HfSn2Se6 (P-3m1) was studied in rev-vdW-DF2, where its volume of the unit cell (Z = 1) equals 239.0 Å³.

Within DFT (r2SCAN), rhombohedral Cs$_2$O$_6$P$_2$Sr (R-3m) is found to have a volume of the conventional unit cell (hexagonal axes, Z = 3) of 582.4 Å³ and a volume per atom of 17.65 Å³.

Mg3BN3 (P4/mmm) was studied in AM05, where its cell volume V (7 atoms) equals 75.14 Å³ and its volume per atom equals 10.73 Å³.

trigonal As$_2$CdMg$_2$ (P-3m1) was studied in r²SCAN+rVV10, where its conventional cell volume (5 atoms) equals 108.8 Å³ and its volume per atom equals 21.75 Å³.

CoPt3 (Pm-3m) was studied in HSE12s, where its conventional cell volume equals 59.03 Å³ and its number of formula units Z equals 1.

Within DFT-PBEsol, tetragonal Co$_4$Hf$_5$Zn (P4/mmm) is found to have a unit cell volume of 155.6 Å³ and a number of formula units Z of 1.

TaNbSe5 (I4mm) was studied in PET-OMat-S (machine-learned potential), where its unit cell volume equals 568.0 Å³ and its number of formula units Z equals 2.

cubic GaIrTiZn (F-43m) was studied in SCAN, where its unit cell volume (16 atoms) equals 224.2 Å³.

Ta3NbP8 (P1) was studied in DFT-PBEsol, where its unit cell volume equals 187.0 Å³ and its number of atoms in the cell equals 12.

Within MACE-MPA-0 (machine-learned potential), trigonal As$_2$BiSc$_3$ (P-3m1) is found to have a unit-cell volume of 135.7 Å³ and a number of formula units Z of 1.

orthorhombic AlLi$_3$O$_5$Ti (Pna2$_1$) was studied in DFT (r2SCAN), where its cell volume equals 424.0 Å³ and its number of formula units Z equals 4.

Within r²SCAN+rVV10, C7H5IO (P212121) is found to have a cell volume (56 atoms) of 659.7 Å³ and a volume per atom of 11.78 Å³.